DFT results

We ran r²SCAN on As1 Ce1 Se1 (space group No. 62) and found that its mean atoms-in-molecules (AIM) basin volume for Ce is 20.3 Å3, its mean atoms-in-molecules (AIM) basin volume for As is 25.0 Å3 and its mean atoms-in-molecules (AIM) basin volume for Se is 29.7 Å3.

When As3 Fe2 P1 (space group No. 6) is calculated with r²SCAN, the mean atoms-in-molecules (AIM) basin volume for Fe is 10.4 Å3, the mean atoms-in-molecules (AIM) basin volume for As is 16.7 Å3 and the mean atoms-in-molecules (AIM) basin volume for P is 15.6 Å3.

We ran r²SCAN on In2 La1 Pd4 Sr1 (space group No. 187) and found that its mean atoms-in-molecules (AIM) basin volume for Sr is 19.8 Å3, its mean atoms-in-molecules (AIM) basin volume for La is 22.0 Å3, its mean atoms-in-molecules (AIM) basin volume for Pd is 23.8 Å3 and its mean atoms-in-molecules (AIM) basin volume for In is 22.7 Å3.

We ran r²SCAN+rVV10 on NH4H2PO3 (space group P21/c) and found that its mean atoms-in-molecules (AIM) basin volume for N is 14.8 Å3, its mean atoms-in-molecules (AIM) basin volume for H is 3.6 Å3, its mean atoms-in-molecules (AIM) basin volume for P is 3.7 Å3 and its mean atoms-in-molecules (AIM) basin volume for O is 17.4 Å3.

We ran r²SCAN on Cs5IrO6 (space group C2/m) and found that its mean atoms-in-molecules (AIM) basin volume for Cs is 32.7 Å3, its mean atoms-in-molecules (AIM) basin volume for Ir is 10.6 Å3 and its mean atoms-in-molecules (AIM) basin volume for O is 14.9 Å3.

When La12Co5Zn (space group Immm) is calculated with r²SCAN, the mean atoms-in-molecules (AIM) basin volume for La is 28.6 Å3, the mean atoms-in-molecules (AIM) basin volume for Co is 23.2 Å3 and the mean atoms-in-molecules (AIM) basin volume for Zn is 35.9 Å3.

When Pd5Cd (space group Cmmm) is calculated with r²SCAN, the mean atoms-in-molecules (AIM) basin volume for Pd is 15.8 Å3 and the mean atoms-in-molecules (AIM) basin volume for Cd is 14.3 Å3.

When As3 In1 Ni4 Sr2 (space group No. 115) is calculated with r²SCAN, the mean atoms-in-molecules (AIM) basin volume for Sr is 17.3 Å3, the mean atoms-in-molecules (AIM) basin volume for Ni is 14.8 Å3, the mean atoms-in-molecules (AIM) basin volume for In is 19.6 Å3 and the mean atoms-in-molecules (AIM) basin volume for As is 21.7 Å3.

When N2 S1 Y4 Zn1 (space group No. 187) is calculated with r²SCAN, the mean atoms-in-molecules (AIM) basin volume for Y is 15.0 Å3, the mean atoms-in-molecules (AIM) basin volume for Zn is 30.9 Å3, the mean atoms-in-molecules (AIM) basin volume for N is 17.0 Å3 and the mean atoms-in-molecules (AIM) basin volume for S is 25.3 Å3.

When Pd1 Sr4 Zn1 (space group No. 15) is calculated with r²SCAN, the mean atoms-in-molecules (AIM) basin volume for Sr is 29.3 Å3, the mean atoms-in-molecules (AIM) basin volume for Pd is 56.0 Å3 and the mean atoms-in-molecules (AIM) basin volume for Zn is 48.8 Å3.

When CuPO3F (space group P-1) is calculated with r²SCAN, the mean atoms-in-molecules (AIM) basin volume for Cu is 10.8 Å3, the mean atoms-in-molecules (AIM) basin volume for P is 2.8 Å3, the mean atoms-in-molecules (AIM) basin volume for O is 14.5 Å3 and the mean atoms-in-molecules (AIM) basin volume for F is 16.6 Å3.

We ran r²SCAN+rVV10 on Rb3TlNp2Se6 (space group C2/m) and found that its mean atoms-in-molecules (AIM) basin volume for Rb is 29.0 Å3, its mean atoms-in-molecules (AIM) basin volume for Tl is 31.5 Å3, its mean atoms-in-molecules (AIM) basin volume for Np is 21.0 Å3 and its mean atoms-in-molecules (AIM) basin volume for Se is 37.8 Å3.

When Tl2ZnBr3Cl (space group P21/m) is calculated with r²SCAN+rVV10, the mean atoms-in-molecules (AIM) basin volume for Tl is 31.8 Å3, the mean atoms-in-molecules (AIM) basin volume for Zn is 12.8 Å3, the mean atoms-in-molecules (AIM) basin volume for Br is 35.4 Å3 and the mean atoms-in-molecules (AIM) basin volume for Cl is 33.8 Å3.

We ran r²SCAN+U on F8 Np1 Rb2 (space group No. 139) and found that its mean atoms-in-molecules (AIM) basin volume for Rb is 25.9 Å3, its mean atoms-in-molecules (AIM) basin volume for Np is 13.2 Å3 and its mean atoms-in-molecules (AIM) basin volume for F is 15.5 Å3.

We ran r²SCAN on Mg4Pd2Ga5 (space group P2/m) and found that its mean atoms-in-molecules (AIM) basin volume for Mg is 6.2 Å3, its mean atoms-in-molecules (AIM) basin volume for Pd is 24.9 Å3 and its mean atoms-in-molecules (AIM) basin volume for Ga is 23.6 Å3.

We ran r²SCAN+rVV10 on Li1 Na3 Te6 Th2 (space group No. 12) and found that its mean atoms-in-molecules (AIM) basin volume for Na is 10.2 Å3, its mean atoms-in-molecules (AIM) basin volume for Li is 4.6 Å3, its mean atoms-in-molecules (AIM) basin volume for Th is 23.8 Å3 and its mean atoms-in-molecules (AIM) basin volume for Te is 50.5 Å3.